Simulation summary

LaTiAsO<sub>2</sub> in No. 63, n-type conduction; r2SCAN + spin-orbit coupling (remark: The undoped crystal's own electrons and holes change the coefficient by 10 μV/K or more up to 10¹⁹ per cm³ at 300 K, up to 10²⁰ at 600 K and up to 10²⁰ at 900 K, and the second set's often at heavier doping and lower temperature too. Those values hang on the overlap, and on giving electrons and holes the same relaxation time. r2SCAN can close a real gap. HSE06 gives these bands a gap of 0.04 eV); thermopower at 300 K for a doping level of 1e+18 cm⁻³: -34 μV K⁻¹; thermopower at 300 K for a doping level of 1e+19 cm⁻³: -56 μV K⁻¹; thermopower at 300 K for a doping level of 1e+20 cm⁻³: -97 μV K⁻¹; thermopower at 300 K for a doping level of 1e+21 cm⁻³: -22 μV K⁻¹
NiIrSb in No. 129; r2SCAN; interband ε<sub>2</sub> at 3 eV: 14; interband ε<sub>2</sub> at 5 eV: 8.6